DFT results

Ba3Mn2O9Sc (space group P63/mmc, No. 194), absolute temperature 300 K by r2SCAN+U => 3rd-order/2nd-order force ratio in percent for thermal displacements with classical statistics 17, percentage share of four-phonon interactions in the scattering of heat-conducting phonons 5, Wigner coherence term as a percentage of total κL 9
AsPSiZn (space group Cc, No. 9), absolute temperature 600 K by DFT (r2SCAN) => 3rd-order/2nd-order force ratio in percent for thermal displacements with classical statistics 22, percentage share of four-phonon interactions in the scattering of heat-conducting phonons 12, Wigner coherence term as a percentage of total κL 1
LiZnP (space group F-43m), at 300 K by DFT (r2SCAN) => 3rd-order/2nd-order force ratio in percent for thermal displacements with classical statistics 22, percentage share of four-phonon interactions in the scattering of heat-conducting phonons 7, Wigner coherence term as a percentage of total κL 1
molybdenum(VI) oxide (space group P63/m, No. 176), absolute temperature 300 K by DFT (r2SCAN) => 3rd-order/2nd-order force ratio in percent for thermal displacements with classical statistics 15, percentage share of four-phonon interactions in the scattering of heat-conducting phonons 17, Wigner coherence term as a percentage of total κL 6
marcasite-type osmium diphosphide, absolute temperature 300 K by DFT (r2SCAN) => 3rd-order/2nd-order force ratio in percent for thermal displacements with classical statistics 10, percentage share of four-phonon interactions in the scattering of heat-conducting phonons 1, Wigner coherence term as a percentage of total κL 0.00
lithium zinc germanate (space group Pc, No. 7), absolute temperature 300 K by DFT (r2SCAN) => 3rd-order/2nd-order force ratio in percent for thermal displacements with classical statistics 18, percentage share of four-phonon interactions in the scattering of heat-conducting phonons 4, Wigner coherence term as a percentage of total κL 2
As3Ca3Y (space group P213, No. 198), absolute temperature 300 K by DFT (r2SCAN) => 3rd-order/2nd-order force ratio in percent for thermal displacements with classical statistics 16, percentage share of four-phonon interactions in the scattering of heat-conducting phonons 8, Wigner coherence term as a percentage of total κL 15
Ca5Mn4O9 (space group Cm, No. 8), absolute temperature 300 K by r2SCAN+U => 3rd-order/2nd-order force ratio in percent for thermal displacements with classical statistics 16, percentage share of four-phonon interactions in the scattering of heat-conducting phonons 16
C2H6MnO6P2 (space group P-1, No. 2), absolute temperature 300 K by r2SCAN+rVV10 => 3rd-order/2nd-order force ratio in percent for thermal displacements with classical statistics 15, percentage share of four-phonon interactions in the scattering of heat-conducting phonons 26, Wigner coherence term as a percentage of total κL 26
Al5P3Se3 (space group Pmm2), at 300 K by DFT (r2SCAN) => 3rd-order/2nd-order force ratio in percent for thermal displacements with classical statistics 16, percentage share of four-phonon interactions in the scattering of heat-conducting phonons 11, Wigner coherence term as a percentage of total κL 1
BaGa2O4 (space group Cc), at 300 K by DFT (r2SCAN) => 3rd-order/2nd-order force ratio in percent for thermal displacements with classical statistics 17, percentage share of four-phonon interactions in the scattering of heat-conducting phonons 12, Wigner coherence term as a percentage of total κL 7
CaBO2(OH) (space group P21/c), at 600 K by DFT (r2SCAN) => 3rd-order/2nd-order force ratio in percent for thermal displacements with classical statistics 21, percentage share of four-phonon interactions in the scattering of heat-conducting phonons 29, Wigner coherence term as a percentage of total κL 28
AsCd2P3Sn2 (space group C2, No. 5), absolute temperature 600 K by r2SCAN+rVV10 => 3rd-order/2nd-order force ratio in percent for thermal displacements with classical statistics 26, percentage share of four-phonon interactions in the scattering of heat-conducting phonons 28, Wigner coherence term as a percentage of total κL 2
ilmenite NiTiO3 (space group R-3), at 600 K by r2SCAN+U => 3rd-order/2nd-order force ratio in percent for thermal displacements with classical statistics 20, percentage share of four-phonon interactions in the scattering of heat-conducting phonons 9, Wigner coherence term as a percentage of total κL 13
bismuth scandate (space group R-3, No. 148), absolute temperature 300 K by DFT (r2SCAN) => 3rd-order/2nd-order force ratio in percent for thermal displacements with classical statistics 15, percentage share of four-phonon interactions in the scattering of heat-conducting phonons 19, Wigner coherence term as a percentage of total κL 29
BiIn3Na4S8 (space group R-3m, No. 166), absolute temperature 300 K by DFT (r2SCAN) => 3rd-order/2nd-order force ratio in percent for thermal displacements with classical statistics 21, percentage share of four-phonon interactions in the scattering of heat-conducting phonons 7
CaO13Si3Y4 (space group P63, No. 173), absolute temperature 300 K by DFT (r2SCAN) => 3rd-order/2nd-order force ratio in percent for thermal displacements with classical statistics 14, percentage share of four-phonon interactions in the scattering of heat-conducting phonons 20, Wigner coherence term as a percentage of total κL 51
Cl2O7Sm2Ta2 (space group C2/m, No. 12), absolute temperature 600 K by DFT (r2SCAN) => 3rd-order/2nd-order force ratio in percent for thermal displacements with classical statistics 19, percentage share of four-phonon interactions in the scattering of heat-conducting phonons 9, Wigner coherence term as a percentage of total κL 17
Ca2HfO6Ti (space group P21/c, No. 14), absolute temperature 300 K by DFT (r2SCAN) => 3rd-order/2nd-order force ratio in percent for thermal displacements with classical statistics 15, percentage share of four-phonon interactions in the scattering of heat-conducting phonons 8, Wigner coherence term as a percentage of total κL 15
AuS (space group C2/m), at 300 K by r2SCAN+rVV10 => 3rd-order/2nd-order force ratio in percent for thermal displacements with classical statistics 18, percentage share of four-phonon interactions in the scattering of heat-conducting phonons 12, Wigner coherence term as a percentage of total κL 0.00
ordered ZnTe0.2Se0.8 (space group I-4m2, No. 119), absolute temperature 600 K by DFT (r2SCAN) => 3rd-order/2nd-order force ratio in percent for thermal displacements with classical statistics 30, percentage share of four-phonon interactions in the scattering of heat-conducting phonons 27, Wigner coherence term as a percentage of total κL 5
B1 potassium hydride, absolute temperature 300 K by DFT (r2SCAN) => 3rd-order/2nd-order force ratio in percent for thermal displacements with classical statistics 25, percentage share of four-phonon interactions in the scattering of heat-conducting phonons 32, Wigner coherence term as a percentage of total κL 1
iron diselenide (space group Pa-3, No. 205), absolute temperature 600 K by DFT (r2SCAN) => 3rd-order/2nd-order force ratio in percent for thermal displacements with classical statistics 15, percentage share of four-phonon interactions in the scattering of heat-conducting phonons 10, Wigner coherence term as a percentage of total κL 4
ordered GaSb0.5P0.5 (space group P-4m2, No. 115), absolute temperature 600 K by r2SCAN+rVV10 => 3rd-order/2nd-order force ratio in percent for thermal displacements with classical statistics 24, percentage share of four-phonon interactions in the scattering of heat-conducting phonons 22, Wigner coherence term as a percentage of total κL 1
verneite (Al2Ca3F14Na2), absolute temperature 300 K by DFT (r2SCAN) => 3rd-order/2nd-order force ratio in percent for thermal displacements with classical statistics 18, percentage share of four-phonon interactions in the scattering of heat-conducting phonons 17, Wigner coherence term as a percentage of total κL 55
AlInO4Zn (space group Cmcm, No. 63), absolute temperature 300 K by DFT (r2SCAN) => 3rd-order/2nd-order force ratio in percent for thermal displacements with classical statistics 16, percentage share of four-phonon interactions in the scattering of heat-conducting phonons 7, Wigner coherence term as a percentage of total κL 2
BiLaO3 (space group Pnma, No. 62), absolute temperature 300 K by DFT (r2SCAN) => 3rd-order/2nd-order force ratio in percent for thermal displacements with classical statistics 18, percentage share of four-phonon interactions in the scattering of heat-conducting phonons 8, Wigner coherence term as a percentage of total κL 12
B2CoO6Si (space group R-3, No. 148), absolute temperature 300 K by r2SCAN+U => 3rd-order/2nd-order force ratio in percent for thermal displacements with classical statistics 11, percentage share of four-phonon interactions in the scattering of heat-conducting phonons 4, Wigner coherence term as a percentage of total κL 1
EuAl2Se4 (space group Cccm), at 600 K by r2SCAN+rVV10 => 3rd-order/2nd-order force ratio in percent for thermal displacements with classical statistics 24, percentage share of four-phonon interactions in the scattering of heat-conducting phonons 13, Wigner coherence term as a percentage of total κL 13
MnCrVS4 (space group Cm), at 600 K by DFT (r2SCAN) => 3rd-order/2nd-order force ratio in percent for thermal displacements with classical statistics 26, percentage share of four-phonon interactions in the scattering of heat-conducting phonons 17, Wigner coherence term as a percentage of total κL 15
copper oxyselenite-II, absolute temperature 600 K by DFT (r2SCAN) => 3rd-order/2nd-order force ratio in percent for thermal displacements with classical statistics 25, percentage share of four-phonon interactions in the scattering of heat-conducting phonons 16, Wigner coherence term as a percentage of total κL 24
zinc-blende indium(III) arsenide (space group F-43m, No. 216), absolute temperature 600 K by r2SCAN+rVV10 => 3rd-order/2nd-order force ratio in percent for thermal displacements with classical statistics 27, percentage share of four-phonon interactions in the scattering of heat-conducting phonons 37, Wigner coherence term as a percentage of total κL 1